{"formula": "orthorhombic BaFe2Se3", "sg": "Pmc21", "xc": "r²SCAN+rVV10", "magnetic moment [μB/formula unit]": 0.00}
{"formula": "monoclinic PoSe2", "sg": "C2/m", "xc": "HSE06+D3", "net magnetic moment per formula unit [μB]": 0.00}
{"formula": "tetragonal AlH4K", "sg": "P4/mmm", "xc": "r2SCAN meta-GGA", "net moment per formula unit [μB]": 0.00}
{"formula": "cubic Be4MgPd", "sg": "F-43m", "xc": "r2SCAN meta-GGA", "magnetic moment [μB/formula unit]": 0.00}
{"formula": "orthorhombic AlFeLu", "sg": "Amm2", "xc": "r2SCAN meta-GGA", "total magnetic moment per formula unit [μB]": 0.73}
{"formula": "Pb2O3", "sg": "P21/c", "xc": "HSE06 hybrid DFT", "net moment per formula unit [μB]": 0.00}
{"formula": "triclinic Cl6Ge3Te2", "sg": "P-1", "xc": "r²SCAN+rVV10", "total spin moment [μB per formula unit]": 0.00}
{"formula": "full-Heusler AlCo2Fe", "xc": "DFT (PBE)", "magnetic moment per formula unit [μB]": 4.98}
{"formula": "rhombohedral GeSc2Se", "sg": "R-3m", "xc": "r²SCAN+rVV10", "net moment [μB per formula unit]": 0.00}
{"formula": "LiTlBa2Mg4Mo2O8(PO4)4", "sg": "R3", "xc": "r²SCAN+rVV10", "total spin moment per formula unit [μB]": 0.00}
{"formula": "orthorhombic AlCaO4Y", "sg": "Cmcm", "xc": "r2SCAN meta-GGA", "total magnetic moment [μB/formula unit]": 0.00}
{"formula": "IrIn", "sg": "C2/m", "xc": "r2SCAN meta-GGA", "net moment per formula unit [μB]": 0.00}